First-principles data

At the LDA level, cesium thallium nickel fluoride (Cs2TlNiF6) (Fm-3m, #225) shows a cell volume V (40 atoms) of 660.0 Å³.

At the r2SCAN+SOC level, Y2SiTe (P4/mmm, #123) shows a unit cell volume of 109.0 Å³ and a number of atoms in the cell of 4.

At the r²SCAN level, sodium calcium yttrium oxide (NaCa2YO4) (I-42m, #121) shows a cell volume V of 878.1 Å³ and a number of atoms in the cell of 64.

According to MACE-MPA-0 (machine-learned potential), lithium niobium selenide (Li2NbSe2) (P-4m2, #115) (remark: doubtful: it relaxed to a cell whose proportions differ from the given one's by over 8%) has a unit cell volume (Z = 1) of 103.0 Å³.

According to N12, intermetallic LaAgBi2 (P4/nmm, #129) (remark: doubtful: it relaxed to a cell whose proportions differ from the given one's by over 8%) has a cell volume V (8 atoms) of 219.6 Å³ and a volume per atom of 27.44 Å³.

According to BEEF-vdW, Ca4SnAs (P4/mmm) has a unit cell volume of 196.9 Å³, a number of formula units Z of 1 and a volume per atom of 32.82 Å³.

According to r²SCAN, Cu2HgSnSe3Te (Cm) has a unit cell volume (Z = 2) of 416.4 Å³.

According to PBEsol, gallium aluminum antimonide (GaAlSb2) (P-4m2, #115) has a unit cell volume of 115.2 Å³ and a number of formula units Z of 1.

According to PBE+D3(BJ), W2S3Se (P21/m, #11) has a unit cell volume (12 atoms) of 216.5 Å³.

At the PBEsol+D3 level, C2H2Cl4 (P21/c) shows a conventional cell volume of 256.1 Å³, a number of atoms in the cell of 16 and a volume per atom of 16.01 Å³.

At the r²SCAN level, L12 FePd3 shows a cell volume of 57.52 Å³, a number of formula units Z of 1 and a volume per atom of 14.38 Å³.

According to PBEsol, Zn2SiTe4 (I-42m, #121) has a cell volume V of 410.4 Å³ and a number of formula units Z of 2.

At the SCAN+rVV10 level, PbGeS2 (Amm2, #38) shows a volume of the conventional unit cell of 181.0 Å³, a number of formula units Z of 2 and a volume per atom of 22.62 Å³.

At the r2SCAN+rVV10 level, GdBiO2Br2 (P4mm, #99) shows a unit cell volume (Z = 1) of 122.4 Å³.

According to PBEsol, cesium erbium sulfide (CsErS2) (R-3m, #166) has a unit cell volume (hexagonal axes) of 332.4 Å³ and a number of atoms in the cell of 12.

At the r²SCAN level, Sr2Si (P21/c) shows a cell volume V (12 atoms) of 442.8 Å³.

At the r²SCAN level, CaH(NH2) (I41md) shows a unit cell volume (Z = 4) of 245.6 Å³.

According to SevenNet-0 (machine-learned potential), NbNCl (Pmn21) has a volume of the conventional unit cell (6 atoms) of 137.0 Å³ and a volume per atom of 22.84 Å³.

At the r²SCAN level, intermetallic BaPt3 (R-3m, #166) shows a cell volume V (hexagonal axes) of 295.4 Å³, a number of formula units Z of 3 and a volume per atom of 24.62 Å³.

At the PBEsol level, TiAlO3 (Pnma) shows a volume of the unit cell (20 atoms) of 179.3 Å³.

According to r²SCAN, cesium silver palladium chloride (Cs2AgPdCl5) (P4/mmm, #123) has a unit-cell volume (9 atoms) of 269.9 Å³.

At the PET-OMAD-S (machine-learned potential) level, In3GaTe3Se (Immm, #71) shows a unit cell volume of 430.5 Å³, a number of formula units Z of 2 and a volume per atom of 26.91 Å³.

According to r²SCAN, Ti4Os5Ge (R-3m) has a volume of the unit cell (hexagonal axes, Z = 3) of 432.9 Å³ and a volume per atom of 14.43 Å³.

At the PET-OMat-S (machine-learned potential) level, InGa2P2As (P3m1, #156) shows a unit cell volume (6 atoms) of 142.0 Å³.

At the r2SCAN+rVV10 level, pyrite-type platinum pernitride shows a unit-cell volume of 111.1 Å³ and a number of atoms in the cell of 12.

According to PBEsol, lead titanate (R3m, #160) has a conventional cell volume (hexagonal axes) of 184.7 Å³ and a number of formula units Z of 3.

At the r²SCAN level, barium palladium antimonide (BaPd2Sb2) (P4/nmm, #129) shows a unit-cell volume of 245.6 Å³, a number of formula units Z of 2 and a volume per atom of 24.56 Å³.

At the HSE06 level, Ti6C (P-31m) shows a volume of the conventional unit cell of 109.4 Å³, a number of formula units Z of 1 and a volume per atom of 15.62 Å³.

At the r²SCAN level, lanthanum carbide (LaC8) (Fddd, #70) shows a cell volume V (72 atoms) of 799.9 Å³.

At the PBEsol level, TiFeBC (P4/nmm, #129) (remark: not the ground state) shows a volume of the conventional unit cell (Z = 2) of 76.03 Å³.

At the r2SCAN+rVV10 level, francium tin telluride (Fr4SnTe4) (P-421c, #114) shows a unit cell volume of 959.4 Å³, a number of formula units Z of 2 and a volume per atom of 53.30 Å³.

At the PET-OMat-S (machine-learned potential) level, CdMgSSe (Pmm2, #25) shows a cell volume (4 atoms) of 105.6 Å³.